{"compound": "Ta5Sb4", "space_group": "I4/m, no. 87", "method": "DFT (PBEsol)", "unit cell volume [Å³]": 368.4, "number of formula units Z": 2}
{"compound": "PbAg2GeS3Se", "space_group": "P21", "method": "DFT (PBEsol)", "unit cell volume (Z = 2) [Å³]": 361.7, "volume per atom [Å³]": 22.61}
{"compound": "Mn6Sn2CN", "space_group": "C2/m, no. 12", "method": "hybrid DFT (HSE06)", "remark": "doubtful: it relaxed to a cell whose proportions differ from the given one's by over 8%", "unit cell volume (Z = 2) [Å³]": 323.4}
{"compound": "beta-mercury sulfide", "space_group": "F-43m, no. 216", "method": "PET-OMat-S+D3(BJ) (machine-learned potential)", "unit cell volume [Å³]": 207.5, "number of atoms in the cell": 8}